r²SCAN run on monoclinic Ti₇In₃ (C2/m) finished: energy above the convex hull = 30 meV atom⁻¹, cohesive energy = 4.18 eV per atom, DOS(EF) = 0.62 per eV per atom, bare Sommerfeld coefficient = 14.6 mJ/(mol K²), calculated density = 6.09 g/cm^3
r²SCAN run on monoclinic LaMg₉Ga₃ (C2/m) finished: energy above the convex hull = 52 meV atom⁻¹, cohesive energy = 2.33 eV per atom, DOS(EF) = 0.35 per eV per atom, bare Sommerfeld coefficient = 10.7 mJ/(mol K²), calculated density = 3.35 g/cm^3
r2SCAN+rVV10 run on hexagonal Ca₆PdBi₂ (P-62m) finished: energy above the convex hull = 52 meV atom⁻¹, cohesive energy = 3.28 eV per atom, DOS(EF) = 0.45 per eV per atom, bare Sommerfeld coefficient = 9.54 mJ/(mol K²), calculated density = 4.59 g/cm^3, heat of formation with spin-orbit effects included = -0.733 eV per atom
a learned potential, quasi-harmonic to first order, at constant pressure, without any electrons' part, on a structure that the potential relaxed and DFT didn't run on tetragonal ordered ZnSe₀.₂₅S₀.₇₅ (I-42m) finished: MLIP-predicted specific heat at constant pressure at 300 K = 45.6 J/(mol K)
r²SCAN run on cubic MnRhPtCu (F-43m) finished: energy above the convex hull = 82 meV atom⁻¹, cohesive energy = 4.87 eV per atom, DOS(EF) = 0.89 per eV per atom, bare Sommerfeld coefficient = 8.36 mJ/(mol K²), calculated density = 12.68 g/cm^3, heat of formation with spin-orbit effects included = -0.297 eV per atom
r²SCAN run on rhombohedral Pt₂Cu₃ (R-3m) finished: energy above the convex hull = 33 meV atom⁻¹, cohesive energy = 4.75 eV per atom, DOS(EF) = 0.36 per eV per atom, bare Sommerfeld coefficient = 4.30 mJ/(mol K²), calculated density = 14.55 g/cm^3, heat of formation with spin-orbit effects included = -0.133 eV per atom
a learned potential, harmonic, at constant volume, without any electrons' part, on a structure that the potential relaxed and DFT didn't run on orthorhombic K₃NaGa₄O₈ (Pca2₁) finished: harmonic phonon heat capacity at 298 K calculated with a machine-learned potential = 317 J/(mol K)
r²SCAN run on Ag5Al2F12 (C2/m) finished: vib. entropy (50 K) = 82 J/(mol K), vib. entropy (100 K) = 203 J/(mol K), vib. entropy (200 K) = 405 J/(mol K), vib. entropy (298 K) = 557 J/(mol K), vib. entropy (600 K) = 859 J/(mol K), vib. entropy (1000 K) = 1094 J/(mol K)